Computed values

r2SCAN gives Ag1 Ba2 In4 Zn3 in #115 a R(450 nm) of 55 %, a R(550 nm) of 54 %, a R(633 nm) of 57 % and a R(650 nm) of 58 %.
r2SCAN predicts that B1 Ni3 Y1 Zn1 in #191 has a R(450 nm) of 40 %, a R(550 nm) of 52 %, a R(633 nm) of 61 % and a R(650 nm) of 61 %.
r2SCAN gives Cu1 Pd1 Sc1 Sn1 in #216 a R(450 nm) of 39 %, a R(550 nm) of 54 %, a R(633 nm) of 66 % and a R(650 nm) of 66 %.
r2SCAN predicts that Ga2 Pd1 Pt2 in #166 has a R(450 nm) of 40 %, a R(550 nm) of 57 %, a R(633 nm) of 63 % and a R(650 nm) of 64 %.
r2SCAN gives Sr3Cu4Ga4 in I-43m a R(450 nm) of 54 %, a R(550 nm) of 62 %, a R(633 nm) of 56 % and a R(650 nm) of 56 %.
r2SCAN gives Al2 Sc1 Zr9 in #123 a R(450 nm) of 54 %, a R(550 nm) of 58 %, a R(633 nm) of 60 % and a R(650 nm) of 61 %.
r2SCAN+U+rVV10 gives Cl5 Cu1 Pt1 in #15 a R(450 nm) of 24 %, a R(550 nm) of 28 %, a R(633 nm) of 27 % and a R(650 nm) of 27 %.
r2SCAN predicts that Al3 Ca3 Zn8 in #71 has a R(450 nm) of 68 %, a R(550 nm) of 68 %, a R(633 nm) of 69 % and a R(650 nm) of 69 %.
r2SCAN+rVV10 predicts that Br5 Hg2 K2 in #12 has a R(450 nm) of 11 %, a R(550 nm) of 7 %, a R(633 nm) of 37 % and a R(650 nm) of 36 %.
r2SCAN gives Cu4 La3 Zn4 in #71 a R(450 nm) of 57 %, a R(550 nm) of 61 %, a R(633 nm) of 64 % and a R(650 nm) of 65 %.
r2SCAN gives CuGaAl2 in Cmcm a R(450 nm) of 80 %, a R(550 nm) of 80 %, a R(633 nm) of 80 % and a R(650 nm) of 79 %.
r2SCAN predicts that BaOsH9 in P63/mmc has a R(450 nm) of 21 %, a R(550 nm) of 21 %, a R(633 nm) of 24 % and a R(650 nm) of 26 %.
r2SCAN gives Ca1 Hf2 N4 Sc1 in #74 a R(450 nm) of 20 %, a R(550 nm) of 9 %, a R(633 nm) of 2 % and a R(650 nm) of 3 %.
r2SCAN predicts that Ti2Pd3Au6 in C2/m has a R(450 nm) of 63 %, a R(550 nm) of 56 %, a R(633 nm) of 53 % and a R(650 nm) of 53 %.
r2SCAN gives ordered AgTe₀.₅Se₁.₅ in #71 a R(450 nm) of 68 %, a R(550 nm) of 68 %, a R(633 nm) of 66 % and a R(650 nm) of 66 %.
r2SCAN gives Lu3SnC in Pm-3m a R(450 nm) of 40 %, a R(550 nm) of 47 %, a R(633 nm) of 44 % and a R(650 nm) of 44 %.